r2SCAN meta-GGA run on tetragonal TiTaRh2 [P4/mmm, No. 123] finished: shear modulus = 88.3 GPa, Young's modulus = 235 GPa, Poisson ratio = 0.33, density = 11.9 g/cm³, hydrostatic bulk modulus = 234 GPa, universal anisotropy index = 0.46